## polar orthorhombic ZrO<sub>2</sub>, B<sub>Zr</sub>
DD-RSH-CAM results
remark: further charges may be stable
(+1/+2) level relative to the valence band maximum: 1.60 eV
(+1/+2) level's depth below the conduction band minimum: 4.84 eV
(−1/+1) level relative to the valence band maximum: 1.91 eV
(−1/+1) level's depth below the conduction band minimum: 4.53 eV

## orthorhombic InAsS<sub>3</sub> [Cmc2<sub>1</sub>, No. 36], v<sub>S</sub>, site at 0 0.08 0.34, multiplicity 4, Wyckoff letter a
HSE06 results
remark: further charges may be stable
(0/+2) level relative to the valence band maximum: 1.14 eV
(0/+2) level's depth below the conduction band minimum: 0.35 eV
(−2/0) level relative to the valence band maximum: 1.22 eV
(−2/0) level's depth below the conduction band minimum: 0.27 eV

## zircon-type ScAsO<sub>4</sub>, v<sub>Sc</sub>
HSE06 results
remark: further charges may be stable
(−1/+1) level relative to the valence band maximum: 1.45 eV
(−1/+1) level's depth below the conduction band minimum: 4.55 eV
(−3/−1) level relative to the valence band maximum: 2.02 eV
(−3/−1) level's depth below the conduction band minimum: 3.98 eV

## Y<sub>40</sub>O<sub>60</sub> glass, Pd<sub>Y</sub>, averaged over sites
r2SCAN results
remark: the same calculation in HSE06 failed its lab check; a learned potential made the glass
(0/+1) level relative to the valence band maximum: 0.94 eV
acceptor ionization energy (−1/0): 1.09 eV
(−2/−1) level relative to the valence band maximum: 2.57 eV
(−3/−2) level relative to the valence band maximum: 2.50 eV
(−1/+1) level relative to the valence band maximum: 1.02 eV
(−3/−1) level relative to the valence band maximum: 2.54 eV

## monoclinic Li<sub>5</sub>TaO<sub>5</sub> [C2/m, No. 12], Tm<sub>Li</sub>, lattice site 4i, frac. coords [0.29, 0, 0.15]
r2SCAN with HSE06 band edges results
remark: further charges may be stable; 4f levels left out
(+1/+2) level relative to the valence band maximum: 4.38 eV
(+1/+2) level's depth below the conduction band minimum: 0.98 eV

## triclinic TlRe<sub>3</sub>Se<sub>4</sub>Cl<sub>2</sub> [P-1, No. 2], v<sub>Cl</sub>, lattice site 2i, frac. coords [0.08, 0.92, 0.24]
r2SCAN+rVV10 with HSE06 band edges results
(0/+1) level relative to the valence band maximum: 1.19 eV
donor ionization energy (0/+1): 1.00 eV

## ilmenite-type CaSnO<sub>3</sub>, O<sub>i</sub>
r2SCAN with HSE06 band edges results
remark: further charges may be stable
(+1/+3) level relative to the valence band maximum: 0.37 eV
(+1/+3) level's depth below the conduction band minimum: 4.42 eV
(0/+1) level relative to the valence band maximum: 1.21 eV
donor ionization energy (0/+1): 3.59 eV
acceptor ionization energy (−1/0): 3.23 eV
(−1/0) level's depth below the conduction band minimum: 1.56 eV

## tetragonal SrBe<sub>2</sub>N<sub>2</sub> [I4/mcm, No. 140], Be<sub>i</sub>
r2SCAN with HSE06 band edges results
remark: further charges may be stable
(+1/+2) level relative to the valence band maximum: 2.56 eV
(+1/+2) level's depth below the conduction band minimum: 0.51 eV

## orthorhombic CuHg<sub>2</sub>AlTe<sub>4</sub> [Pmn2<sub>1</sub>, No. 31], Si<sub>Al</sub>
HSE06 results
(0/+1) level relative to the valence band maximum: 1.01 eV
donor ionization energy (0/+1): 0.00 eV

## orthorhombic SbO(AsO<sub>4</sub>) [P2<sub>1</sub>2<sub>1</sub>2<sub>1</sub>, No. 19], v<sub>Sb</sub>
HSE06 results
(+2/+3) level relative to the valence band maximum: 0.81 eV
(+2/+3) level's depth below the conduction band minimum: 3.16 eV

## monoclinic RbAg<sub>3</sub>S<sub>2</sub> [C2/m, No. 12], H<sub>i</sub>
HSE06 results
remark: further charges may be stable
(−1/+1) level relative to the valence band maximum: 1.07 eV
(−1/+1) level's depth below the conduction band minimum: 0.07 eV

## Si<sub>40</sub>N<sub>40</sub>O<sub>20</sub> glass, Li<sub>i</sub>, averaged over sites
r2SCAN results
remark: the same calculation in HSE06 failed its lab check in oxides; a learned potential made the glass
(0/+1) level relative to the valence band maximum: 2.86 eV

## Ag3BO3 [R-3c], Ag vacancy
r2SCAN with HSE06 band edges results
remark: further charges may be stable
acceptor ionization energy (−1/0): 0.81 eV
(−1/0) level's depth below the conduction band minimum: 1.40 eV

## Be2PN3 [Cmc21], interstitial Be
DD-RSH-CAM results
(0/+2) level relative to the valence band maximum: 4.79 eV
(0/+2) level's depth below the conduction band minimum: 2.53 eV
acceptor ionization energy (−1/0): 6.33 eV
(−1/0) level's depth below the conduction band minimum: 0.98 eV

## beta-Ga<sub>2</sub>O<sub>3</sub>, Ni<sub>Ga</sub>, lattice site 4i, frac. coords [0.34, 0, 0.19]
r2SCAN with HSE06 band edges results
(0/+1) level relative to the valence band maximum: 1.62 eV
donor ionization energy (0/+1): 2.56 eV
acceptor ionization energy (−1/0): 2.27 eV
(−1/0) level's depth below the conduction band minimum: 1.91 eV

## brownmillerite Sr<sub>2</sub>In<sub>2</sub>O<sub>5</sub> [Ima2, No. 46], Sm<sub>Sr</sub>
HSE06 results
remark: 4f levels left out
(0/+1) level relative to the valence band maximum: 2.28 eV
donor ionization energy (0/+1): 0.03 eV

## Sr<sub>20</sub>Ti<sub>20</sub>O<sub>60</sub> glass, S<sub>O</sub>, averaged over sites
r2SCAN results
remark: the same calculation in HSE06 failed its lab check; a learned potential made the glass
(+1/+2) level relative to the valence band maximum: 1.60 eV
(0/+1) level relative to the valence band maximum: 0.85 eV
acceptor ionization energy (−1/0): 3.34 eV
(0/+2) level relative to the valence band maximum: 1.22 eV

## cubic GaN, C<sub>N</sub>
HSE06 results
(0/+1) level relative to the valence band maximum: 0.15 eV
donor ionization energy (0/+1): 2.86 eV
acceptor ionization energy (−1/0): 1.08 eV
(−1/0) level's depth below the conduction band minimum: 1.92 eV
measured: GaN (P63mc): defect level above the valence band = 0.29 eV (film, for C, donor, (+1/0) transition, C on N site, MOCVD p-type, DLTS); GaN (cubic, F-43m): defect level above the valence band = 215 meV (film, for C, shallow acceptor, C on N site, temperature-dependent photoluminescence)

## orthorhombic Mg<sub>2</sub>InPN<sub>4</sub> [Pmn2<sub>1</sub>, No. 31], v<sub>N</sub>, Wyckoff position 4b at (0.21, 0.82, 0.1)
DD-RSH-CAM results
acceptor ionization energy (−1/0): 3.56 eV
(−1/0) level's depth below the conduction band minimum: 0.35 eV

## rhombohedral Ba<sub>3</sub>Sc<sub>4</sub>O<sub>9</sub> [R-3m, No. 166], Sc<sub>Ba</sub>, direct coordinates 0 0 0.42, Wyckoff symbol 6c
r2SCAN with HSE06 band edges results
(0/+1) level relative to the valence band maximum: 4.00 eV
donor ionization energy (0/+1): 0.96 eV
acceptor ionization energy (−1/0): 4.58 eV
(−1/0) level's depth below the conduction band minimum: 0.37 eV

## 2H-AlN, Ca<sub>Al</sub>-Ca<sub>Al</sub>
HSE06 results
(−2/−1) level relative to the valence band maximum: 1.86 eV
(−2/−1) level's depth below the conduction band minimum: 3.74 eV

## Sr2Zn2O2SeS [P3m1], F on O's site, site 1c at 2/3 1/3 0.94
DD-RSH-CAM results
(−1/+1) level relative to the valence band maximum: 3.68 eV
(−1/+1) level's depth below the conduction band minimum: 0.31 eV

## coesite (SiO<sub>2</sub>), H<sub>i</sub>
HSE06 results
(−1/+1) level relative to the valence band maximum: 5.02 eV
(−1/+1) level's depth below the conduction band minimum: 2.68 eV

## scheelite-type CaMoO4 [I41/a], Cl on O's site
HSE06 results
remark: further charges may be stable
(0/+1) level relative to the valence band maximum: 3.16 eV
donor ionization energy (0/+1): 1.90 eV

## orthorhombic BaTiO<sub>3</sub> [C222<sub>1</sub>, No. 20], Nb<sub>Ti</sub>, site at 0.03 0 0, multiplicity 4, Wyckoff letter a
DD-RSH-CAM results
remark: further charges may be stable
(0/+1) level relative to the valence band maximum: 4.17 eV

## rhombohedral Sb<sub>2</sub>Te<sub>2</sub>S [R-3m, No. 166], F<sub>S</sub>
HSE06 results
(0/+1) level relative to the valence band maximum: 0.46 eV
donor ionization energy (0/+1): 0.00 eV

## orthorhombic HfSnS<sub>3</sub> [Pnma, No. 62], In<sub>Sn</sub>
HSE06 results
(0/+1) level relative to the valence band maximum: 0.61 eV
donor ionization energy (0/+1): 1.06 eV
acceptor ionization energy (−1/0): 0.76 eV
(−1/0) level's depth below the conduction band minimum: 0.91 eV

## zircon LuVO<sub>4</sub>, Va<sub>V</sub>
r2SCAN with HSE06 band edges results
remark: further charges may be stable
(−2/−1) level relative to the valence band maximum: 3.72 eV
(−2/−1) level's depth below the conduction band minimum: 0.76 eV
(−3/−2) level relative to the valence band maximum: 3.83 eV
(−3/−2) level's depth below the conduction band minimum: 0.65 eV
(−4/−3) level relative to the valence band maximum: 3.97 eV
(−4/−3) level's depth below the conduction band minimum: 0.51 eV

## YVO4 [I41/amd], interstitial O
HSE06 results
(+1/+2) level relative to the valence band maximum: 0.36 eV
(+1/+2) level's depth below the conduction band minimum: 4.21 eV
(0/+1) level relative to the valence band maximum: 1.08 eV
(−2/0) level relative to the valence band maximum: 3.48 eV
(−2/0) level's depth below the conduction band minimum: 1.09 eV

## 2H-MoS2 [P63/mmc], I on S's site
DD-RSH-CAM results
(0/+1) level relative to the valence band maximum: 0.95 eV
donor ionization energy (0/+1): 0.52 eV
acceptor ionization energy (−1/0): 1.39 eV
(−1/0) level's depth below the conduction band minimum: 0.09 eV

## tetragonal Hg<sub>2</sub>GeSiAs<sub>4</sub> [I-4, No. 82], Li<sub>Hg</sub>, direct coordinates 0 0.5 0.25, Wyckoff symbol 2c
r2SCAN+rVV10 with HSE06 band edges results
acceptor ionization energy (−1/0): 0.04 eV
(−1/0) level's depth below the conduction band minimum: 0.05 eV

## calcite-type MgCO<sub>3</sub>, Cu<sub>i</sub>
HSE06 results
(+1/+2) level relative to the valence band maximum: 1.12 eV
(+1/+2) level's depth below the conduction band minimum: 6.05 eV
(0/+1) level relative to the valence band maximum: 5.49 eV
donor ionization energy (0/+1): 1.67 eV
acceptor ionization energy (−1/0): 5.84 eV
(−1/0) level's depth below the conduction band minimum: 1.33 eV